Simulation summary

At the DFT-r2SCAN level, cubic Y4GeP3 [Pm-3m, #221] shows a cell volume of 187.9 Å³ and a number of formula units Z of 1.